| Crystal | Space group | Method | Result |
|---|---|---|---|
| Cu₆FeMnSc₈ | Fmmm | GGA-PBEsol | magnetic moment 0.43 μB/formula unit |
| ZrHf₂ | Pmmm | r²SCAN | total spin moment 0.00 μB/formula unit |
| Mn4Ni3As4 | P-43m | r²SCAN | magnetic moment 16.14 μB/formula unit |
| Au4Ti11N8 | R-3m | GGA-PBEsol | magnetic moment 0.00 μB/formula unit |
| SrRuH8 | I4mm | r²SCAN | net moment 0.00 μB/formula unit |
| BeCsF₃ | Ama2 | r2SCAN0 | total magnetic moment 0.00 μB/formula unit |
| V2Nb3MoC4 | P3m1 | GGA-PBEsol | magnetic moment per formula unit 0.44 μB |
| IrTi₆Ge₂ | P6̄2m | r²SCAN | net magnetic moment per formula unit 0.00 μB |